{"formula": "Ta2WMo3", "sg": "P4mm", "case": "spin-orbit: if heavy", "xc": "the bands' velocities (r2SCAN, with PBEsol's spin-orbit correction)", "plasma frequency (r2SCAN, with any SOC correction) [eV]": 6.39}